{"compound": "orthorhombic NbZnAlSi", "space_group": "Imm2", "method": "r²SCAN", "unit-cell volume (8 atoms) [Å³]": 119.4, "volume per atom [Å³]": 14.92}
{"compound": "Ag2ZnHfTe4", "space_group": "I-42m", "method": "SCAN0", "unit-cell volume [Å³]": 503.4, "number of formula units Z": 2}
{"compound": "monoclinic CdNi12O6(OH)10F4", "space_group": "C2/m", "method": "r2SCAN+U", "unit-cell volume [Å³]": 762.8, "number of atoms in the cell": 86}
{"compound": "tetragonal Ti2Ru", "space_group": "P4/mmm", "method": "r2SCAN+rVV10", "unit-cell volume (Z = 2) [Å³]": 91.33}
{"compound": "orthorhombic RuNi", "space_group": "Cmmm", "method": "GGA-PBE", "unit-cell volume [Å³]": 50.96, "number of atoms in the cell": 4, "volume per atom [Å³]": 12.74}
{"compound": "monoclinic erbium(III) chloride", "space_group": "C2/m", "method": "AM05", "remark": "it relaxed far from the starting structure", "unit-cell volume [Å³]": 789.3, "number of atoms in the cell": 16}
{"compound": "Hf4MoSi3C8", "space_group": "P3m1", "method": "r²SCAN", "unit-cell volume [Å³]": 214.4, "number of atoms in the cell": 16, "volume per atom [Å³]": 13.40}
{"compound": "monoclinic Mg2Au2Ag3", "space_group": "C2/m", "method": "GGA-PBEsol", "unit-cell volume [Å³]": 237.6, "number of atoms in the cell": 14, "volume per atom [Å³]": 16.97}
{"compound": "tetragonal Cs2TaSI5", "space_group": "I4mm", "method": "r²SCAN", "unit-cell volume [Å³]": 772.5, "number of atoms in the cell": 18}
{"compound": "GeN", "space_group": "Pnnm", "method": "r²SCAN", "unit-cell volume [Å³]": 117.4, "number of atoms in the cell": 8}
{"compound": "tetragonal BaRhSbF", "space_group": "P4/nmm", "method": "GGA-PBEsol", "unit-cell volume (8 atoms) [Å³]": 176.9}
{"compound": "tetragonal NaBaCdSb", "space_group": "P4/nmm", "method": "MS-PBEl", "unit-cell volume (Z = 2) [Å³]": 266.9}